Computed values

Task: estimate the DFT (r2SCAN) result for hexagonal In4Pt4Dy in P6_3/mmc, no. 194.
Answer: states at Fermi level with spin-orbit coupling 0.37 per eV per atom